Calculated properties

With vdW-DF2, we obtain for Hf2TiRh3Ni2B [Amm2] a cell volume V (18 atoms) of 266.4 Å³.

Calculations on CaPdGeSi2 [I4mm] with GGA-PBEsol yield a unit-cell volume of 180.7 Å³ and a number of atoms in the cell of 10.

With PET-MAD-S 1.6 (machine-learned potential), we obtain for Ga5AsSb4 [I-4] a unit cell volume of 551.7 Å³ and a number of formula units Z of 2.

Calculations on the strontium manganese oxide Sr2MnO3 [Pca21, #29] with r²SCAN yield a unit cell volume (24 atoms) of 378.0 Å³.

With r²SCAN+rVV10, we obtain for Mg3K2SiAs4 [C222, #21] a unit cell volume (20 atoms) of 509.8 Å³ and a volume per atom of 25.49 Å³.

With MACE-MPA-0 (machine-learned potential), we obtain for the indium tin oxide InSnO2 [C2/m, #12] a conventional cell volume of 130.9 Å³ and a number of atoms in the cell of 8.

With GGA-PBEsol, we obtain for Ca5BaSi2O2 [Imm2, #44] a cell volume (20 atoms) of 439.7 Å³ and a volume per atom of 21.98 Å³.

With optB86b-vdW, we obtain for the hafnium titanium selenide HfTiSe4 [P2/m, #10] a unit cell volume (6 atoms) of 139.1 Å³.

Calculations on CuUPO [P4/nmm, #129] with rVV10 yield a volume of the conventional unit cell of 119.9 Å³ and a number of atoms in the cell of 8.

Calculations on Sc2O3 [Pbca] with rigid-ion Morse (force field) yield a unit-cell volume (40 atoms) of 462.6 Å³.

With GGA-PBEsol, we obtain for Hg4Mg2S3Te3 [P3m1, #156] a cell volume (Z = 1) of 347.1 Å³.

Calculations on B2 IrSc with revTPSS yield a volume of the unit cell of 32.64 Å³ and a number of formula units Z of 1.

Calculations on the cobalt zinc germanide Co2ZnGe [Cmmm, #65] with r²SCAN yield a cell volume V of 91.84 Å³, a number of atoms in the cell of 8 and a volume per atom of 11.48 Å³.

With LDA, we obtain for TaRu [P4/mmm] a unit cell volume (Z = 1) of 30.49 Å³.

Calculations on ZrRu4Zn2Ge [P4/mmm] with HSEsol yield a cell volume V of 111.3 Å³ and a number of formula units Z of 1.

Calculations on C54 titanium disilicide [Fddd, #70] with LDA yield a volume of the unit cell (Z = 8) of 324.8 Å³ and a volume per atom of 13.53 Å³.